Simulation summary

We ran TASK on the (100) face of Fe2NpGe2 [I4/mmm, No. 139] (4.0 Å thick) (remark: doubtful) and found that its DOS within ~0.2 eV of EF is 0.595 states/eV per atom, its near-EF spin polarization is 41.03 % and its highest spin moment of any atom is 3.436 μ_B.
We ran rVV10 on SnMo2S4Te2 [Cm] and found that its DOS within ~0.2 eV of EF is 0.226 states/eV per atom.
We ran r2SCAN+D3(BJ) on RuBaAs [P4/nmm, No. 129] (lattice fixed to that of BaRuP) and found that its DOS within ~0.2 eV of EF is 0.650 states/eV per atom.
We ran HSE on AgBaGe3 [I4mm, No. 107] and found that its DOS within ~0.2 eV of EF is 0.181 states/eV per atom.
When Ti2Te [P63/mmc, No. 194] is calculated with BLYP, the DOS within ~0.2 eV of EF is 0.944 states/eV per atom.
We ran LAK on Ni3MnS4 [P-43m, No. 215] ((110) plane strained biaxially by -0.75%) and found that its DOS within ~0.2 eV of EF is 0.557 states/eV per atom.
We ran BEEF-vdW on ordered Y2Si2.5Ge0.5 [C2/m, No. 12] (uniaxially strained by +1% along [001], zero transverse strain) and found that its DOS within ~0.2 eV of EF is 0.290 states/eV per atom.
When the (010) surface of La2GaAl5 [Amm2] (9.9 Å film) is calculated with r2SCAN+SOC (remark: doubtful), the DOS within ~0.2 eV of EF is 0.560 states/eV per atom.
We ran LDA+SOC on Ru2LaSiAs [I4mm, No. 107] ((001) plane strained biaxially by -1%) and found that its DOS within ~0.2 eV of EF is 0.480 states/eV per atom.
When Al4CuCo2Mo [R-3m, No. 166] is calculated with HSE, the DOS within ~0.2 eV of EF is 0.356 states/eV per atom.
We ran r2SCAN+SOC on the (11-20) face of NiAs-type ScTe [P63/mmc, No. 194] (6.1 Å thick) and found that its DOS within ~0.2 eV of EF is 0.699 states/eV per atom.
We ran r²SCAN on InAg5Sb [P4/mmm, No. 123] and found that its DOS within ~0.2 eV of EF is 0.313 states/eV per atom.